Formula, Case, Method, E_vac − E_F [eV], lab value
diamond cubic Sn(111), "Sn-terminated, with Sn beneath", r²SCAN, 4.54, "Sn (β (white tin), I41/amd): work function = 4.3 eV (photoelectric)"